ordered ZnS0.5Te0.5 [No. 156], under biaxial strain of -1% in the (0001) plane | DFT (PBE) | calculated electronic band gap 0.25 eV [expt.: unstrained ZnS0.5Te0.5 (alloy): band gap = 2.36 eV]
Ru2PtNi [No. 187] | DFT-LDA | calculated electronic band gap 0.00 eV